{"formula": "Pnma Ca2Ge(001) on I-42d CuBSe2(110)", "xc": "r2SCAN+rVV10 with HSE06 band edges", "valence offset (film less substrate) [eV]": 1.21, "conduction offset (film less substrate) [eV]": -0.438}
{"formula": "Fm-3m Li2O(111) on R-3m Al4C3(0001)", "xc": "r2SCAN+rVV10 with HSE06 band edges", "valence offset (film less substrate) [eV]": -3.82, "conduction offset (film less substrate) [eV]": 0.704}
{"formula": "CdGeAs2 (110) on ZnSnAs2 (110)", "xc": "r2SCAN+rVV10 with HSE06 band edges", "remark": "not checked against measurements", "valence offset (film less substrate) [eV]": -0.01, "conduction offset (film less substrate) [eV]": -0.20}
{"formula": "CdSnAs2 (101) on AgInSe2 (101), lattice match 2", "xc": "r2SCAN+rVV10 with HSE06 band edges", "remark": "this method missed its lab check", "valence offset (film less substrate) [eV]": 0.93, "conduction offset (film less substrate) [eV]": 0.24}
{"formula": "CuInS2 (110) on ZnGeP2 (110)", "xc": "r2SCAN+rVV10 with dielectric-dependent hybrid r2SCAN band edges", "remark": "not checked against measurements", "valence offset (film less substrate) [eV]": -0.11, "conduction offset (film less substrate) [eV]": -0.83}
{"formula": "ferroelectric orthorhombic ZrO2 (100) on BeSe (100), lattice match 2", "xc": "r2SCAN+rVV10 with HSE06 band edges", "valence offset (film less substrate) [eV]": -3.28, "conduction offset (film less substrate) [eV]": -1.12}
{"formula": "GeF2 (011) on KBr (100)", "xc": "r2SCAN+rVV10 with HSE06 band edges", "valence offset (film less substrate) [eV]": -0.285, "conduction offset (film less substrate) [eV]": -0.660}
{"formula": "Fd-3m ZnAl2S4(110) on Pm-3m SrTiO3(110)", "xc": "r2SCAN+rVV10 with HSE06 band edges", "valence offset (film less substrate) [eV]": 0.80, "conduction offset (film less substrate) [eV]": 0.87}